DFT results

| formula | space group | case | functional | average nearest-neighbor outward relaxation at the defect site [Å] | largest displacement magnitude among host-lattice atoms [Å] |
|---|---|---|---|---|---|
| Sr2Rh4NiSb3 | P-4m2 | neutral vacancy on the antimony sublattice (4-fold site), 30 atoms/cell | r2SCAN | -0.528 | 1.357 |
| FeCoPt2 | I4/mmm | neutral cobalt-on-iron antisite, 32 atoms/cell | r2SCAN | -0.009 | 0.018 |
| V2AlC MAX phase | P6_3/mmc | neutral vanadium-on-aluminum antisite, 32 atoms/cell | r2SCAN | 0.003 | 0.026 |
| Cs2Li2TiO4 | P-1 | neutral O vacancy (site 2 of 4), 36-atom cell | r2SCAN | 0.171 | 0.172 |
| K3Au3As2 | R-3m | neutral gold-on-arsenic antisite, 32 atoms/cell | r2SCAN | 0.276 | 0.625 |
| Zn6SeTe5 | Pm | neutral vacancy on the zinc sublattice (site 1 of 6), 24 atoms/cell | r2SCAN | -0.069 | 0.155 |
| Mg14CuAl | P-6m2 | neutral aluminum-on-magnesium antisite (next to 12 Mg), 48 atoms/cell | r2SCAN | -0.035 | 0.050 |
| ordered CdS0.75Se0.25 | P-4m2 | neutral vacancy on the cadmium sublattice (next to 2 S and 2 Se), 32 atoms/cell | r2SCAN | -0.084 | 0.204 |